monoclinic K2SnSi3O9·H2O in No. 14 / r²SCAN / volume of the conventional unit cell: 943.2 Å³ / number of formula units Z: 4
BaMg2Sb2 in P-3m1 / PBEsol / conventional cell volume: 158.2 Å³ / number of atoms in the cell: 5 / volume per atom: 31.64 Å³
triclinic Ti5Pb5O14 in No. 1 / PBEsol / cell volume V: 313.0 Å³ / number of formula units Z: 1 / volume per atom: 13.04 Å³
trigonal BaTlBO3 in No. 164 / r²SCAN / unit cell volume: 203.9 Å³ / number of formula units Z: 2 / volume per atom: 16.99 Å³
trigonal ordered Sr0.5Ca0.5AuSn in No. 164 / r²SCAN / unit-cell volume: 153.1 Å³ / number of atoms in the cell: 6
B1 indium monophosphide / PBE / cell volume: 169.8 Å³ / number of atoms in the cell: 8 / volume per atom: 21.22 Å³
tetragonal Al5IrTi in No. 123 / SCAN / unit cell volume (7 atoms): 111.8 Å³
triclinic Hg2Cd2BeTe5 in No. 1 / mBEEF / unit cell volume: 319.9 Å³ / number of formula units Z: 1
trigonal PbGe8Si3 in No. 156 / LDA / volume of the conventional unit cell (Z = 1): 273.1 Å³
Sr5Al9 in R-3m / r²SCAN / volume of the unit cell (hexagonal axes): 1060 Å³ / number of atoms in the cell: 42 / volume per atom: 25.23 Å³
RbSrCl3 in R-3 / HSE06 / cell volume (hexagonal axes): 1108 Å³ / number of formula units Z: 6
trigonal Ga3InNAs3 in No. 156 / PBEsol / unit cell volume: 168.2 Å³ / number of atoms in the cell: 8 / volume per atom: 21.03 Å³
tetragonal ordered Cd0.8Hg0.2Se in No. 82 / PBE / conventional cell volume: 610.7 Å³ / number of atoms in the cell: 20
LaYNb2O8 in P2 / PET-OMat-S (machine-learned potential) / unit cell volume (Z = 1): 160.5 Å³
cubic BiCdIr in No. 216 / r2SCAN+rVV10 / conventional cell volume: 268.9 Å³ / number of formula units Z: 4
cubic Pt7Gd in No. 225 / PBE / unit-cell volume (32 atoms): 534.1 Å³
Fe2PdNiB4 in Pm / LDA / unit cell volume: 64.90 Å³ / number of formula units Z: 1
trigonal PtHfS2Se2 in No. 156 / rev-vdW-DF2 / cell volume V: 130.7 Å³ / number of formula units Z: 1 / volume per atom: 21.79 Å³
Ba2InSi3 in Cm / HSEsol / unit cell volume (Z = 2): 325.2 Å³
Mg4AsBr3Cl2 in P-62m / SCAN / unit cell volume (Z = 1): 262.1 Å³ / volume per atom: 26.21 Å³
tetragonal PbHgMg in No. 99 / r²SCAN / cell volume (6 atoms): 146.0 Å³ / volume per atom: 24.34 Å³
tetragonal potassium tetrafluoroaurate(III) (KAuF4) in No. 123 / PBEsol / conventional cell volume: 116.3 Å³ / number of formula units Z: 1
orthorhombic TiCs2Cl4 in No. 63 / HSE06 / conventional cell volume: 951.7 Å³ / number of atoms in the cell: 28 / volume per atom: 33.99 Å³
Rb2MnF4 in I4/mmm / AM05 (remark: not the ground state) / volume of the unit cell: 250.9 Å³ / number of formula units Z: 2